crystal & symmetry & method & result \\
\hline
C1 Co1 Ga1 La2 & P4/mmm, no. 123 & r2SCAN & Co quadrupolar coupling magnitude 130 MHz; highest Co NQR frequency 27.8 MHz; electric field gradient V$_{zz}$ at Ga 2.93 ×10²¹ V/m²; asymmetry parameter of the electric field gradient at Ga 0.00; Ga quadrupolar coupling magnitude 12.1 MHz; highest Ga NQR frequency 6.05 MHz \\
La2Pd2AsP & P-6m2 & r2SCAN & As quadrupolar coupling magnitude 54.0 MHz; highest As NQR frequency 27.0 MHz; electric field gradient V$_{zz}$ at P -4.17 ×10²¹ V/m²; asymmetry parameter of the electric field gradient at P 0.00 \\
Eu1 Si1 Sr1 & Pnma, no. 62 & r2SCAN & Eu quadrupolar coupling magnitude 118 MHz; highest Eu NQR frequency 34.8 MHz; electric field gradient V$_{zz}$ at Si 0.65 ×10²¹ V/m²; asymmetry parameter of the electric field gradient at Si 0.02 \\
Mo1 Pd2 Pt3 & Cmmm, no. 65 & r2SCAN & Pd quadrupolar coupling magnitude 72.2 MHz; highest Pd NQR frequency 20.6 MHz \\
Ca3 Ni3 O8 Pd1 & R$\bar{3}$m, no. 166 & r²SCAN+U & Ni quadrupolar coupling magnitude 2.38 MHz; highest Ni NQR frequency 1.20 MHz \\
In3 Na4 Sb1 Se8 & R$\bar{3}$m, no. 166 & r²SCAN+rVV10 & Sb quadrupolar coupling magnitude 13.6 MHz; highest Sb NQR frequency 4.09 MHz \\
C$_{21}$H$_{14}$BrNO & P$\bar{1}$, no. 2 & r²SCAN+rVV10 & N quadrupolar coupling magnitude 3.37 MHz; highest N NQR frequency 3.01 MHz; electric field gradient V$_{zz}$ at Br 72.4 ×10²¹ V/m²; asymmetry parameter of the electric field gradient at Br 0.12; Br quadrupolar coupling magnitude 540 MHz; highest Br NQR frequency 271 MHz \\
α-CsSO$_{2}$F & - & r2SCAN & S quadrupolar coupling magnitude 35.5 MHz; highest S NQR frequency 19.3 MHz; electric field gradient V$_{zz}$ at O 9.77 ×10²¹ V/m²; asymmetry parameter of the electric field gradient at O 0.60; O quadrupolar coupling magnitude 6.04 MHz; highest O NQR frequency 1.71 MHz \\
Bi1 Co1 Mg14 & P$\bar{6}$m2, no. 187 & r2SCAN & Bi quadrupolar coupling magnitude 155 MHz; highest Bi NQR frequency 25.8 MHz \\
Al1 Ga1 Mg1 Se2 Te2 & P1, no. 1 & r²SCAN+rVV10 & Ga quadrupolar coupling magnitude 3.23 MHz; highest Ga NQR frequency 1.68 MHz; electric field gradient V$_{zz}$ at Al 0.48 ×10²¹ V/m²; asymmetry parameter of the electric field gradient at Al 0.57; Al quadrupolar coupling magnitude 1.69 MHz; highest Al NQR frequency 0.481 MHz \\
Ba6 H2 I1 N3 & P$\bar{3}$m1, no. 164 & r²SCAN+rVV10 & I quadrupolar coupling magnitude 277 MHz; highest I NQR frequency 83.0 MHz \\
Hf2 Mn1 Ru1 & P4/mmm, no. 123 & r2SCAN & Mn quadrupolar coupling magnitude 5.10 MHz; highest Mn NQR frequency 1.53 MHz; electric field gradient V$_{zz}$ at Ru -3.19 ×10²¹ V/m²; asymmetry parameter of the electric field gradient at Ru 0.00; Ru quadrupolar coupling magnitude 35.5 MHz; highest Ru NQR frequency 10.6 MHz \\